DFT results

TaNb3As4 in C2 / PET-OMat-S (machine-learned potential) / bulk modulus B 165 GPa
La6ZrO12 in R-3, #148 / DFT-r2SCAN / number of electrons in occupied 5d states per La atom 1.1 / occupied La 5d band center relative to the Fermi level -1.98 eV / number of electrons in occupied 4f states per La atom 0.2 / occupied La 4f band center relative to the Fermi level -1.07 eV / number of electrons in occupied 4d states per Zr atom 1.7 / occupied Zr 4d band center relative to the Fermi level -2.30 eV
Al2BP3 in P3m1, +1% uniaxial strain along [0001] / GW (G₀W₀@HSE06) / theoretical minimum direct energy gap 2.485 eV
CoCuAs in P4/nmm / DFT-r2SCAN / first-neighbor distance r(Co–As) 2.35 Å / first-neighbor distance r(Cu–As) 2.40 Å
Mg2CoRuSb2 in Ibam, #72 / DFT-r2SCAN / N(EF) with SOC 0.52 per eV per atom
NbNi6Al in Fm-3m, #225 / DFT-r2SCAN / atomic volume 11.5 A^3/atom
Ag2SnCl6 in Pnnm, #58, temperature: 300 / Boltzmann equation in r²SCAN / mean relative phonon linewidth at 300 K (BTE, r2SCAN) 18.10 %
Cr(SeO3)2 in P2_1/c, #14 / r²SCAN+U / effective valence band density of states (300 K) 2.9e+20 cm^-3 / valence-band separation Ev1 − Ev2 within the VBM spin channel 0.00 eV / energy separation between the spin-up and spin-down valence-band maxima 0.58 eV
Ho2(C2O4)(HPO3)2·4H2O in P-1, #2 / DFT-r2SCAN / elastic modulus c44 21.5 GPa / elastic modulus c55 17.9 GPa / elastic modulus c66 30.5 GPa / elastic modulus c14 -0.5 GPa / elastic modulus c15 6.2 GPa / elastic modulus c16 -8.6 GPa
LaZr3F15 in R3m, #160 / DFT-r2SCAN / number of electrons in occupied 2p states per F atom 5.5 / occupied F 2p band centre relative to the VBM -1.75 eV
SrCaY4Ag4Au2 in Imm2 / r²SCAN+SOC / near-Fermi-level density of states (DOS, window half-width ≈ 0.4 eV) 0.621 states/eV per atom / enthalpy of mixing ΔH_mix from the I4mm end members CaY2Ag2Au and SrY2Ag2Au 3.958 meV/atom
KLiPbS2 in C2/m, #12 / r²SCAN+rVV10 / magnitude of the Li quadrupole coupling constant 0.053 MHz / maximum lithium nuclear quadrupole resonance (NQR) frequency 0.027 MHz / EFG Vzz (Pb) -28.6 ×10²¹ V/m² / EFG asymmetry (Pb) 0.10